Simulation summary

At the DFT-PBEsol level, Li$_2$CuAlAs$_2$ in R3m shows a cell volume V (hexagonal axes) of 298.5 Å³ and a number of atoms in the cell of 18. According to PET-OMat-S (machine-learned potential), Ta$_5$Al in Cmmm has a cell volume V (Z = 2) of 214.3 Å³. At the DFT (r2SCAN) level, Fr$_2$KTl$_3$Cl$_6$ in Amm2 shows a cell volume V of 907.0 Å³ and a number of atoms in the cell of 24. At the rVV10 level, CdSbP in P3m1 shows a cell volume V (Z = 1) of 74.57 Å³ and a volume per atom of 24.86 Å³. According to DFT-PBEsol, KSeO$_4$ in P$\bar{1}$ has a cell volume V of 209.8 Å³ and a number of atoms in the cell of 12. At the DFT-PBEsol level, Ta$_3$NbSe$_{16}$I$_2$ in F222 shows a cell volume V (88 atoms) of 2272 Å³ and a volume per atom of 25.82 Å³. According to MACE-MPA-0 (machine-learned potential), Sc$_4$PdAg$_2$Ga in R$\bar{3}$m has a cell volume V (hexagonal axes, Z = 3) of 468.7 Å³. At the PET-OMat-S (machine-learned potential) level, ZnGa2SnAs4 in I-42m shows a cell volume V (16 atoms) of 401.3 Å³. At the r²SCAN+SOC level, Hg$_2$ZnSSe$_2$ in P3m1 shows a cell volume V of 309.9 Å³ and a number of atoms in the cell of 12. At the DFT (r2SCAN) level, GaAl$_2$C in P$\bar{3}$m1 shows a cell volume V (Z = 1) of 54.60 Å³ and a volume per atom of 13.65 Å³. At the r²SCAN+rVV10 level, Cs$_4$Na$_2$BiAs in P$\bar{6}$m2 shows a cell volume V (8 atoms) of 340.9 Å³. According to DFT-PBE, antifluorite Rb$_2$O has a cell volume V of 325.2 Å³ and a number of formula units Z of 4. According to DFT (r2SCAN), Al2O3 in P4/m has a cell volume V of 166.2 Å³, a number of atoms in the cell of 15 and a volume per atom of 11.08 Å³. At the DFT (r2SCAN) level, D022 VAl$_3$ shows a cell volume V of 115.5 Å³ and a number of formula units Z of 2. According to DFT-PBEsol, Ga$_2$BiSbO$_8$ in Immm has a cell volume V of 272.7 Å³ and a number of atoms in the cell of 24. At the DFT (r2SCAN) level, Cu$_4$Ga$_5$Al in P$\bar{3}$m1 shows a cell volume V of 148.5 Å³ and a number of atoms in the cell of 10. According to DFT (r2SCAN), V7Cu in I4/mmm has a cell volume V of 208.7 Å³ and a number of atoms in the cell of 16. At the DFT (r2SCAN) level, YAgS$_2$ in Fd$\bar{3}$m shows a cell volume V of 1386 Å³ and a number of formula units Z of 16. According to r²SCAN+rVV10, C10H12AgN3O6 in P-1 has a cell volume V of 608.0 Å³ and a number of formula units Z of 2. At the DFT-PBEsol level, MoAl$_2$ in Pmmn shows a cell volume V (Z = 2) of 91.47 Å³ and a volume per atom of 15.24 Å³. At the DFT (r2SCAN) level, CoNiV$_2$As$_4$ in P$\bar{3}$m1 shows a cell volume V of 116.3 Å³ and a number of formula units Z of 1. According to MACE-MPA-0 (machine-learned potential), PdNi$_3$ in Cmmm has a cell volume V of 97.44 Å³ and a number of formula units Z of 2. According to SevenNet-0+D3(BJ) (machine-learned potential), AgAsNF in R3m has a cell volume V (hexagonal axes) of 156.7 Å³ and a number of formula units Z of 3. At the DFT-PBE level, MgCdGe2As4 in I-4 shows a cell volume V of 414.5 Å³ and a number of atoms in the cell of 16. According to DFT (r2SCAN), HfTiO$_4$ in Cmmm has a cell volume V (12 atoms) of 137.6 Å³ and a volume per atom of 11.47 Å³. According to DFT-PBEsol, Ni$_2$In$_3$Sb in Fmm2 has a cell volume V of 435.6 Å³ and a number of formula units Z of 4. According to DFT (r2SCAN), ZnSnN$_2$ in R$\bar{3}$m has a cell volume V (hexagonal axes, Z = 3) of 134.2 Å³. At the hybrid DFT (HSE06) level, Ga6AlPSb6 in Imm2 shows a cell volume V (28 atoms) of 771.7 Å³. At the DFT (r2SCAN) level, KCuH$_2$ in C2/m shows a cell volume V of 251.2 Å³ and a number of atoms in the cell of 16. According to PET-MAD-S 1.6 (machine-learned potential), LuAl$_2$ in P6/mmm has a cell volume V (3 atoms) of 58.99 Å³. According to DFT (r2SCAN), LiNdPb$_6$ in P4/mmm has a cell volume V (8 atoms) of 229.2 Å³. According to CHGNet 0.3.0 (machine-learned potential), NiSi in C2/m has a cell volume V of 193.4 Å³ and a number of formula units Z of 8.